Simulation summary

r²SCAN predicts that DyFe2B6 (No. 71) has a crystallographic density Dx of 7.05 g/cm³, an energy above the lowest-energy combination of other phases of 30 meV atom⁻¹ and a density of states at the Fermi level of 0.23 per eV per atom.
r2SCAN+rVV10 gives Zn2AuSbO6 (No. 131) a crystallographic density Dx of 7.14 g/cm³, an energy above the lowest-energy combination of other phases of 115 meV atom⁻¹ and a cohesive energy of 3.91 eV/atom.
r²SCAN predicts that MgIn3SiAs4P (No. 21) has a crystallographic density Dx of 4.70 g/cm³, an energy above the lowest-energy combination of other phases of 30 meV atom⁻¹ and a cohesive energy of 3.24 eV/atom.
HSE gives InAl3S6 (I41/amd) a crystallographic density Dx of 3.25 g/cm³.